When RhRuScSb (F$\bar{4}$3m, cubic) is calculated with r²SCAN, the E_above_hull is 87 meV atom⁻¹, the crystal binding energy relative to isolated atoms is 5.28 eV/atom, the density of states at the Fermi energy is 0.39 per eV per atom, the γ$_{bare}$ is 3.68 mJ/(mol K²), the density is 9.41 g/cm3 and the E$_{form}$ (SOC) is -0.693 eV/atom.
We ran r²SCAN on NiYGeSi (Cmcm, orthorhombic) and found that its E_above_hull is 0.0 meV atom⁻¹, its crystal binding energy relative to isolated atoms is 5.17 eV/atom, its density of states at the Fermi energy is 0.33 per eV per atom, its γ$_{bare}$ is 3.16 mJ/(mol K²) and its density is 6.15 g/cm3.
We ran r²SCAN on BaCaAu (P21/c) and found that its E_above_hull is 46 meV atom⁻¹, its crystal binding energy relative to isolated atoms is 3.08 eV/atom, its density of states at the Fermi energy is 0.72 per eV per atom, its γ$_{bare}$ is 5.13 mJ/(mol K²), its density is 5.30 g/cm3 and its E$_{form}$ (SOC) is -0.568 eV/atom.
When InPd$_3$Sr$_4$ (Pmm2, orthorhombic) is calculated with r²SCAN, the E_above_hull is 54 meV atom⁻¹, the crystal binding energy relative to isolated atoms is 3.31 eV/atom, the density of states at the Fermi energy is 0.41 per eV per atom, the γ$_{bare}$ is 7.76 mJ/(mol K²) and the density is 5.50 g/cm3.
We ran r2SCAN+rVV10 on C (R$\bar{3}$m, rhombohedral) and found that its E_above_hull is 6 meV atom⁻¹, its crystal binding energy relative to isolated atoms is 7.70 eV/atom, its density of states at the Fermi energy is 0.011 per eV per atom, its γ$_{bare}$ is 0.03 mJ/(mol K²) and its density is 2.22 g/cm3. As measured, C (diamond, Fd-3m) has a cohesive energy of 713 kJ/mol (enthalpy of atomization). As measured, C (graphite) has a Sommerfeld coefficient of 0.0138 mJ/(mol K²) (single crystal, natural crystal, fit below 1.2 K, low-temperature calorimetry). As measured, C (phase not stated) has a density of 3.5 g/cm³ (293 K, higher of two allotrope values).
We ran r²SCAN on Rh$_9$TaSc$_2$ (P4/mmm, tetragonal) and found that its E_above_hull is 12 meV atom⁻¹, its crystal binding energy relative to isolated atoms is 6.06 eV/atom, its density of states at the Fermi energy is 0.84 per eV per atom, its γ$_{bare}$ is 23.8 mJ/(mol K²), its density is 11.28 g/cm3 and its E$_{form}$ (SOC) is -0.642 eV/atom.
We ran r²SCAN on ZnCu$_3$Y$_4$ (Pmmm, orthorhombic) and found that its E_above_hull is 18 meV atom⁻¹, its crystal binding energy relative to isolated atoms is 3.96 eV/atom, its density of states at the Fermi energy is 0.55 per eV per atom, its γ$_{bare}$ is 10.40 mJ/(mol K²) and its density is 5.99 g/cm3.
When GaCo$_2$La$_2$C (Immm, orthorhombic) is calculated with r²SCAN, the E_above_hull is 0.0 meV atom⁻¹, the crystal binding energy relative to isolated atoms is 4.98 eV/atom, the density of states at the Fermi energy is 0.54 per eV per atom, the γ$_{bare}$ is 7.68 mJ/(mol K²) and the density is 6.99 g/cm3.
We ran r²SCAN on Ga$_2$YLa (Amm2, orthorhombic) and found that its E_above_hull is 20 meV atom⁻¹, its crystal binding energy relative to isolated atoms is 4.14 eV/atom, its density of states at the Fermi energy is 0.60 per eV per atom, its γ$_{bare}$ is 5.64 mJ/(mol K²) and its density is 5.82 g/cm3.
We ran r2SCAN+U+rVV10 on Rb3LiMn2Br9 (No. 164) and found that its E_above_hull is 22 meV atom⁻¹, its density of states at the Fermi energy is 0.13 per eV per atom, its γ$_{bare}$ is 4.5 mJ/(mol K²) and its density is 4.15 g/cm3.
When WTiB$_2$ (Pmc2$_1$, orthorhombic) is calculated with r²SCAN, the E_above_hull is 17 meV atom⁻¹, the crystal binding energy relative to isolated atoms is 7.08 eV/atom, the density of states at the Fermi energy is 0.16 per eV per atom, the γ$_{bare}$ is 1.52 mJ/(mol K²), the density is 10.25 g/cm3 and the E$_{form}$ (SOC) is -0.807 eV/atom.
When Ga$_4$Yb$_3$Ge$_6$ (C2/m, monoclinic) is calculated with r²SCAN, the E_above_hull is 11 meV atom⁻¹, the crystal binding energy relative to isolated atoms is 3.59 eV/atom, the density of states at the Fermi energy is 0.24 per eV per atom, the γ$_{bare}$ is 7.4 mJ/(mol K²), the density is 7.60 g/cm3 and the E$_{form}$ (SOC) is -0.457 eV/atom.
We ran r²SCAN on Ga$_2$Ti$_2$Hf (P4/mbm, tetragonal) and found that its E_above_hull is 63 meV atom⁻¹, its crystal binding energy relative to isolated atoms is 4.76 eV/atom, its density of states at the Fermi energy is 0.75 per eV per atom, its γ$_{bare}$ is 8.80 mJ/(mol K²), its density is 7.98 g/cm3 and its E$_{form}$ (SOC) is -0.482 eV/atom.
When Sc4SbTe3 (Cmmm) is calculated with r2SCAN+rVV10, the E_above_hull is 49 meV atom⁻¹, the crystal binding energy relative to isolated atoms is 4.67 eV/atom, the density of states at the Fermi energy is 0.61 per eV per atom, the γ$_{bare}$ is 11.44 mJ/(mol K²), the density is 5.63 g/cm3 and the E$_{form}$ (SOC) is -1.268 eV/atom.
We ran r²SCAN on ZnIr$_2$Si (P4/mmm, tetragonal) and found that its E_above_hull is 45 meV atom⁻¹, its crystal binding energy relative to isolated atoms is 5.59 eV/atom, its density of states at the Fermi energy is 0.32 per eV per atom, its γ$_{bare}$ is 3.04 mJ/(mol K²), its density is 14.87 g/cm3 and its E$_{form}$ (SOC) is -0.467 eV/atom.
We ran r²SCAN on CuCo$_2$Hf$_3$ (P4/mmm, tetragonal) and found that its E_above_hull is 31 meV atom⁻¹, its crystal binding energy relative to isolated atoms is 5.71 eV/atom, its density of states at the Fermi energy is 0.47 per eV per atom, its γ$_{bare}$ is 6.72 mJ/(mol K²), its density is 12.25 g/cm3 and its E$_{form}$ (SOC) is -0.311 eV/atom.
We ran r²SCAN on NiCoHfMg (F$\bar{4}$3m, cubic) and found that its E_above_hull is 57 meV atom⁻¹, its crystal binding energy relative to isolated atoms is 4.62 eV/atom, its density of states at the Fermi energy is 0.40 per eV per atom, its γ$_{bare}$ is 3.76 mJ/(mol K²), its density is 9.03 g/cm3 and its E$_{form}$ (SOC) is -0.257 eV/atom.
When GaInPt$_2$ (Pmmn, orthorhombic) is calculated with r²SCAN, the E_above_hull is 0.0 meV atom⁻¹, the crystal binding energy relative to isolated atoms is 4.83 eV/atom, the density of states at the Fermi energy is 0.27 per eV per atom, the γ$_{bare}$ is 2.56 mJ/(mol K²), the density is 12.99 g/cm3 and the E$_{form}$ (SOC) is -0.647 eV/atom.
We ran r²SCAN on Nb$_2$ZrHf (Cmm2, orthorhombic) and found that its E_above_hull is 115 meV atom⁻¹, its crystal binding energy relative to isolated atoms is 6.13 eV/atom, its density of states at the Fermi energy is 1.37 per eV per atom, its γ$_{bare}$ is 12.88 mJ/(mol K²), its density is 9.31 g/cm3 and its E$_{form}$ (SOC) is 0.102 eV/atom.
When Ir$_5$Mg (R32, rhombohedral) is calculated with r²SCAN, the E_above_hull is 95 meV atom⁻¹, the crystal binding energy relative to isolated atoms is 6.32 eV/atom, the density of states at the Fermi energy is 1.17 per eV per atom, the γ$_{bare}$ is 16.56 mJ/(mol K²), the density is 19.01 g/cm3 and the E$_{form}$ (SOC) is -0.105 eV/atom.
We ran r²SCAN on Sn$_4$Mg$_4$Ca$_3$ (Immm, orthorhombic) and found that its E_above_hull is 14 meV atom⁻¹, its crystal binding energy relative to isolated atoms is 2.93 eV/atom, its density of states at the Fermi energy is 0.13 per eV per atom, its γ$_{bare}$ is 3.5 mJ/(mol K²), its density is 3.95 g/cm3 and its E$_{form}$ (SOC) is -0.557 eV/atom.
We ran r²SCAN on Zn$_2$AuMg$_3$ (Cmmm, orthorhombic) and found that its E_above_hull is 75 meV atom⁻¹, its crystal binding energy relative to isolated atoms is 2.18 eV/atom, its density of states at the Fermi energy is 0.29 per eV per atom, its γ$_{bare}$ is 4.08 mJ/(mol K²), its density is 6.38 g/cm3 and its E$_{form}$ (SOC) is -0.267 eV/atom.
We ran r²SCAN on Y3GaSn2 (Pnma) and found that its E_above_hull is 90 meV atom⁻¹, its crystal binding energy relative to isolated atoms is 4.39 eV/atom, its density of states at the Fermi energy is 0.56 per eV per atom, its γ$_{bare}$ is 7.98 mJ/(mol K²), its density is 5.99 g/cm3 and its E$_{form}$ (SOC) is -0.773 eV/atom.
When Mn$_4$La$_{11}$Ge$_6$ (C2/m, monoclinic) is calculated with r²SCAN, the E_above_hull is 35 meV atom⁻¹, the crystal binding energy relative to isolated atoms is 4.41 eV/atom, the density of states at the Fermi energy is 0.41 per eV per atom, the γ$_{bare}$ is 20.4 mJ/(mol K²) and the density is 6.18 g/cm3.
We ran r²SCAN on NbNiCa$_2$O$_6$ (P2$_1$/m, monoclinic) and found that its E_above_hull is 42 meV atom⁻¹, its crystal binding energy relative to isolated atoms is 5.89 eV/atom, its density of states at the Fermi energy is 0.14 per eV per atom, its γ$_{bare}$ is 3.3 mJ/(mol K²) and its density is 4.80 g/cm3.
When Ag (P6/mmm, hexagonal) is calculated with r²SCAN, the E_above_hull is 65 meV atom⁻¹, the crystal binding energy relative to isolated atoms is 2.80 eV/atom, the density of states at the Fermi energy is 0.26 per eV per atom, the γ$_{bare}$ is 0.60 mJ/(mol K²) and the density is 10.14 g/cm3. Experiment gives Ag (Fm-3m) a cohesive energy of 3 eV per atom (sublimation energy) and a Sommerfeld coefficient of 0.646 mJ/(mol K²) (low-temperature specific heat). Experiment gives Ag (phase not stated) a density of 10.5 g/cm³ (293 K, cubic).
We ran r²SCAN on MnFeCrSe4 (P4122) and found that its E_above_hull is 38 meV atom⁻¹, its crystal binding energy relative to isolated atoms is 3.76 eV/atom, its density of states at the Fermi energy is 0.06 per eV per atom, its γ$_{bare}$ is 1.05 mJ/(mol K²) and its density is 5.28 g/cm3.
We ran r²SCAN on InRhSm (P$\bar{6}$2m, hexagonal) and found that its E_above_hull is 6 meV atom⁻¹, its density of states at the Fermi energy is 0.65 per eV per atom, its γ$_{bare}$ is 4.62 mJ/(mol K²) and its density is 9.35 g/cm3.
We ran r²SCAN on AlCo$_4$Y (F$\bar{4}$3m, cubic) and found that its E_above_hull is 122 meV atom⁻¹, its crystal binding energy relative to isolated atoms is 4.58 eV/atom, its density of states at the Fermi energy is 1.12 per eV per atom, its γ$_{bare}$ is 15.84 mJ/(mol K²) and its density is 6.98 g/cm3.
When Co$_3$Ti$_4$Zr$_2$N$_3$ (C2/c, monoclinic) is calculated with r²SCAN, the E_above_hull is 87 meV atom⁻¹, the crystal binding energy relative to isolated atoms is 5.98 eV/atom, the density of states at the Fermi energy is 0.49 per eV per atom, the γ$_{bare}$ is 13.9 mJ/(mol K²) and the density is 6.58 g/cm3.
When AlFe$_3$Nb$_2$ (P6$_3$/mmc, hexagonal) is calculated with r²SCAN, the E_above_hull is 0.0 meV atom⁻¹, the crystal binding energy relative to isolated atoms is 5.28 eV/atom, the density of states at the Fermi energy is 0.86 per eV per atom, the γ$_{bare}$ is 12.18 mJ/(mol K²) and the density is 7.58 g/cm3.
We ran r²SCAN on Au$_3$RhHf$_2$ (P4mm, tetragonal) and found that its E_above_hull is 0.0 meV atom⁻¹, its crystal binding energy relative to isolated atoms is 5.45 eV/atom, its density of states at the Fermi energy is 0.43 per eV per atom, its γ$_{bare}$ is 6.12 mJ/(mol K²), its density is 16.37 g/cm3 and its E$_{form}$ (SOC) is -0.744 eV/atom.